Simulation summary

cubic TiMoNbIr (F$\bar{4}$3m, cubic) by DFT-PBEsol → cell volume V (Z = 4) 245.1 Å³, volume per atom 15.32 Å³
cubic Ti$_2$Co (Fd$\bar{3}$m, cubic) by DFT-r2SCAN → cell volume V 1402 Å³, number of formula units Z 32
Ag3I2Cl (Cmcm) by r2SCAN+rVV10 → cell volume V (24 atoms) 622.8 Å³
monoclinic C$_{10}$H$_4$Bi$_2$S$_2$ (P2$_1$/c, monoclinic) by r2SCAN+D3(BJ) → cell volume V 510.2 Å³, number of formula units Z 2
tetragonal Ni$_3$Pt$_4$Cu (P4/mmm, tetragonal) by PET-OMat-S (machine-learned potential) → cell volume V (8 atoms) 107.6 Å³
tetragonal FeF$_4$ (I4$_1$md, tetragonal) by DFT-HSE06 → cell volume V (20 atoms) 256.8 Å³
Mn3Se2S4 (Pbca) by DFT-r2SCAN → cell volume V (Z = 4) 709.2 Å³
trigonal RbMgSF (P3m1, trigonal) by DFT-r2SCAN → cell volume V (Z = 1) 93.92 Å³
tetragonal CeFeGe$_3$ (I4mm, tetragonal) by rSCAN → cell volume V 178.9 Å³, number of atoms in the cell 10, volume per atom 17.89 Å³
orthorhombic NiAl (Pmmn, orthorhombic) by DFT-PBEsol → cell volume V (4 atoms) 48.76 Å³
tetragonal BaZnAsH (P4/nmm, tetragonal) by PET-MAD-S 1.6 (machine-learned potential) → cell volume V 170.5 Å³, number of atoms in the cell 8
triclinic C$_6$H$_{11}$Cl$_2$N$_3$O$_{10}$ (P$\bar{1}$, triclinic) by r2SCAN+rVV10 → cell volume V 621.4 Å³, number of formula units Z 2
orthorhombic BaLaScZrO$_6$ (Pmc2$_1$, orthorhombic) by DFT-r2SCAN → cell volume V 563.2 Å³, number of formula units Z 4, volume per atom 14.08 Å³
ZrOsB (I41md) by DFT-r2SCAN → cell volume V (Z = 4) 178.4 Å³, volume per atom 14.87 Å³
orthorhombic Hg$_2$Cd$_3$Se$_4$Te (Imm2, orthorhombic) by Stillinger-Weber (force field) → cell volume V (20 atoms) 579.6 Å³
Cs2TeN2 (R-3m) by MACE-MPA-0 (machine-learned potential) → cell volume V (hexagonal axes) 517.0 Å³, number of atoms in the cell 15
orthorhombic CoAl$_3$Si$_2$O$_{10}$ (Pca2$_1$, orthorhombic) by DFT-r2SCAN → cell volume V (64 atoms) 659.2 Å³
tetragonal InGa$_2$AlP$_4$ (P$\bar{4}$2m, tetragonal) by PET-OMAD-S (machine-learned potential) → cell volume V 171.6 Å³, number of formula units Z 1
orthorhombic YCuIn$_3$ (Fmm2, orthorhombic) by DFT-PBEsol → cell volume V 440.9 Å³, number of formula units Z 4
orthorhombic Pt$_3$Ni$_3$Al$_2$ (Pmmm, orthorhombic) by DFT-PBE → cell volume V 106.1 Å³, number of formula units Z 1
α-V$_2$O$_5$ (Pmmn, orthorhombic) by r2SCAN+rVV10 → cell volume V 172.6 Å³, number of atoms in the cell 14
trigonal Y$_2$Pt$_4$PbGa (P$\bar{3}$m1, trigonal) by DFT-r2SCAN → cell volume V 159.9 Å³, number of formula units Z 1, volume per atom 19.99 Å³
orthorhombic Sr$_6$Ni (Pnma, orthorhombic) by DFT-r2SCAN → cell volume V (Z = 4) 1358 Å³
tetragonal Rb$_2$CaH$_4$ (I4/mmm, tetragonal) by DFT-r2SCAN → cell volume V (14 atoms) 296.7 Å³
K2Te (Fm-3m) by PBE+D3(BJ) → cell volume V 528.3 Å³, number of formula units Z 4
orthorhombic CuAuBrI (Pmm2, orthorhombic) by PET-OMAD-S (machine-learned potential) → cell volume V (Z = 1) 108.6 Å³
tetragonal TiTaSi$_2$P$_2$ (P4mm, tetragonal) by DFT-r2SCAN → cell volume V (6 atoms) 89.22 Å³
orthorhombic CrIr (Pmma, orthorhombic) by r2SCAN+SOC → cell volume V (4 atoms) 51.22 Å³
hexagonal Hf$_2$BiN (P6$_3$/mmc, hexagonal) by r2SCAN+SOC → cell volume V 140.2 Å³, number of atoms in the cell 8
orthorhombic ClF$_3$ (Pnma, orthorhombic) by r2SCAN+rVV10 → cell volume V (Z = 4) 221.1 Å³
Ta2AuSi (P4/mmm) by OFR2 → cell volume V (4 atoms) 63.84 Å³
A15 Nb$_3$Si (Pm$\bar{3}$n, cubic) by DFT-PBE → cell volume V 133.6 Å³, number of atoms in the cell 8